## Th3P4-type Ce3S4 (110), top layer S, then Ce
r2SCAN results
work function Φ: 3.15 eV

## Zr2GaC (zirconium gallium carbide) (#166), (10-11)-oriented surface, top layer Ga, then Zr
r2SCAN results
work function Φ: 3.54 eV